Computed values

Task: estimate the DFT (r2SCAN) result for CsAcMo2O8 (P-3m1).
Answer: vibrational entropy (50 K) 78 J/(mol K), vibrational entropy (100 K) 161 J/(mol K), vibrational entropy (200 K) 283 J/(mol K), vibrational entropy (298 K) 371 J/(mol K), vibrational entropy (600 K) 550 J/(mol K) and vibrational entropy (1000 K) 695 J/(mol K)

Task: estimate the r²SCAN+U+rVV10 result for CrBr2 (C2/m).
Answer: vibrational entropy (50 K) 20.4 J/(mol K), vibrational entropy (100 K) 50.7 J/(mol K), vibrational entropy (200 K) 93.9 J/(mol K), vibrational entropy (298 K) 121.8 J/(mol K), vibrational entropy (600 K) 173.1 J/(mol K) and vibrational entropy (1000 K) 210.9 J/(mol K)

Task: estimate the DFT (r2SCAN) result for CaNi4B (P6/mmm).
Answer: vibrational entropy (50 K) 10.8 J/(mol K), vibrational entropy (100 K) 43.8 J/(mol K), vibrational entropy (200 K) 109.8 J/(mol K), vibrational entropy (298 K) 159.0 J/(mol K), vibrational entropy (600 K) 255.6 J/(mol K) and vibrational entropy (1000 K) 330.0 J/(mol K)

Task: estimate the DFT (r2SCAN) result for antiferroelectric sodium cyanide (NaCN) (Pmmn).
Answer: vibrational entropy (50 K) 7.2 J/(mol K), vibrational entropy (100 K) 27.6 J/(mol K), vibrational entropy (200 K) 63.3 J/(mol K), vibrational entropy (298 K) 87.6 J/(mol K), vibrational entropy (600 K) 132.9 J/(mol K) and vibrational entropy (1000 K) 168.0 J/(mol K)
Experimentally, NaCN (Fm-3m) has a standard entropy of 115.6 J/(mol K) (298 K).

Task: estimate the r²SCAN+rVV10 result for C4H6ClLiO6 (P-1).
Answer: vibrational entropy (50 K) 38 J/(mol K), vibrational entropy (100 K) 90 J/(mol K), vibrational entropy (200 K) 171 J/(mol K), vibrational entropy (298 K) 238 J/(mol K), vibrational entropy (600 K) 412 J/(mol K) and vibrational entropy (1000 K) 583 J/(mol K)

Q: What does r²SCAN+rVV10 give for Pb3O(BO3)F (Pbcm)?
A: The vibrational entropy (50 K) is 47.7 J/(mol K), the vibrational entropy (100 K) is 109.8 J/(mol K), the vibrational entropy (200 K) is 202.5 J/(mol K), the vibrational entropy (298 K) is 269.1 J/(mol K), the vibrational entropy (600 K) is 403.2 J/(mol K) and the vibrational entropy (1000 K) is 511.2 J/(mol K).

Q: What does DFT (r2SCAN) give for TlHPO3 (P21/c)?
A: The vibrational entropy (50 K) is 31.8 J/(mol K), the vibrational entropy (100 K) is 64.2 J/(mol K), the vibrational entropy (200 K) is 110.4 J/(mol K), the vibrational entropy (298 K) is 145.2 J/(mol K), the vibrational entropy (600 K) is 220.8 J/(mol K) and the vibrational entropy (1000 K) is 286.8 J/(mol K).

Q: What does DFT (r2SCAN) give for LaSb3O9 (Cmcm)?
A: The vibrational entropy (50 K) is 16 J/(mol K), the vibrational entropy (100 K) is 58 J/(mol K), the vibrational entropy (200 K) is 155 J/(mol K), the vibrational entropy (298 K) is 240 J/(mol K), the vibrational entropy (600 K) is 430 J/(mol K) and the vibrational entropy (1000 K) is 586 J/(mol K).

Task: estimate the r²SCAN+rVV10 result for thallium arsenic selenide (Tl3AsSe3) (R3m).
Answer: vibrational entropy (50 K) 107.8 J/(mol K), vibrational entropy (100 K) 198.1 J/(mol K), vibrational entropy (200 K) 308.0 J/(mol K), vibrational entropy (298 K) 375.2 J/(mol K), vibrational entropy (600 K) 495.6 J/(mol K) and vibrational entropy (1000 K) 584.5 J/(mol K)

Q: What does r²SCAN+U give for Mg3NiO4 (magnesium nickel oxide) (Pm-3m)?
A: The vibrational entropy (50 K) is 1.6 J/(mol K), the vibrational entropy (100 K) is 14.4 J/(mol K), the vibrational entropy (200 K) is 64.8 J/(mol K), the vibrational entropy (298 K) is 117.6 J/(mol K), the vibrational entropy (600 K) is 236.8 J/(mol K) and the vibrational entropy (1000 K) is 334.4 J/(mol K).

Q: What does DFT (r2SCAN) give for HP2-silicon disulfide (SiS2)?
A: The vibrational entropy (50 K) is 6.9 J/(mol K), the vibrational entropy (100 K) is 21.3 J/(mol K), the vibrational entropy (200 K) is 48.6 J/(mol K), the vibrational entropy (298 K) is 70.8 J/(mol K), the vibrational entropy (600 K) is 117.0 J/(mol K) and the vibrational entropy (1000 K) is 153.9 J/(mol K).
In the lab, SiS2 (Ibam) shows a standard entropy of 80 J/(mol K).

Task: estimate the r²SCAN+rVV10 result for monoclinic molybdenum ditelluride (MoTe2).
Answer: vibrational entropy (50 K) 13.8 J/(mol K), vibrational entropy (100 K) 40.5 J/(mol K), vibrational entropy (200 K) 82.5 J/(mol K), vibrational entropy (298 K) 110.1 J/(mol K), vibrational entropy (600 K) 161.1 J/(mol K) and vibrational entropy (1000 K) 198.9 J/(mol K)
In the lab, MoTe2 (P63/mmc) shows a standard entropy of 115.27 J/(mol K).

Q: What does r²SCAN+U give for V2SiO4 (Pnma)?
A: The vibrational entropy (50 K) is 3.5 J/(mol K), the vibrational entropy (100 K) is 18.2 J/(mol K), the vibrational entropy (200 K) is 62.3 J/(mol K), the vibrational entropy (298 K) is 104.3 J/(mol K), the vibrational entropy (600 K) is 203.0 J/(mol K) and the vibrational entropy (1000 K) is 285.6 J/(mol K).

Q: What does r²SCAN+U give for Ca2SnVO6 (calcium tin vanadium oxide) (P2_1/c)?
A: The vibrational entropy (50 K) is 7 J/(mol K), the vibrational entropy (100 K) is 37 J/(mol K), the vibrational entropy (200 K) is 117 J/(mol K), the vibrational entropy (298 K) is 187 J/(mol K), the vibrational entropy (600 K) is 339 J/(mol K) and the vibrational entropy (1000 K) is 461 J/(mol K).

Task: estimate the r²SCAN+rVV10 result for MnInAlSe4 (manganese indium aluminum selenide) (I-4).
Answer: vibrational entropy (50 K) 38.5 J/(mol K), vibrational entropy (100 K) 98.0 J/(mol K), vibrational entropy (200 K) 190.4 J/(mol K), vibrational entropy (298 K) 253.4 J/(mol K), vibrational entropy (600 K) 371.0 J/(mol K) and vibrational entropy (1000 K) 459.2 J/(mol K)

Task: estimate the DFT (r2SCAN) result for L21 Co2FeAl.
Answer: vibrational entropy (50 K) 2.4 J/(mol K), vibrational entropy (100 K) 17.2 J/(mol K), vibrational entropy (200 K) 57.2 J/(mol K), vibrational entropy (298 K) 90.0 J/(mol K), vibrational entropy (600 K) 154.8 J/(mol K) and vibrational entropy (1000 K) 204.8 J/(mol K)